First-principles data

According to DD-RSH-CAM, a La_Ca center in SrCaSe2 (P4/nmm) (remark: further charges may be stable) has a charge-state transition level (1+/0) referenced to the VBM of 3.45 eV and a donor ionization energy (1+/0) of 0.17 eV.
At the DFT-r2SCAN level, IrPdAl2 (Fm-3m) shows a spectral reflectance R(λ) at 450 nm of 34 %, a spectral reflectance R(λ) at 550 nm of 49 %, a spectral reflectance R(λ) at 633 nm of 64 % and a spectral reflectance R(λ) at 650 nm of 66 %.
According to DFT-r2SCAN, Zr2NbB6 (P6/mmm) has a plasma energy ħω_p of 6.37 eV, a Fermi-surface rms average of vF of 8.73 ×10⁵ m/s, an interconnect figure of merit ρλ of 11.0 ×10⁻¹⁶ Ω m², a minimum plasma frequency of 5.62 eV, a highest plasma frequency ωp in any direction of 6.72 eV and a resistivity–mean free path product along the best axis of 9.82 ×10⁻¹⁶ Ω m².
At the HSE06+D3 level, C2H6Cl5SeTa (Cmc2_1) (under 2 GPa) shows a maximum distance from H to its first-shell neighbors of 1.086 Å and a ΔV/V of -13.92 %.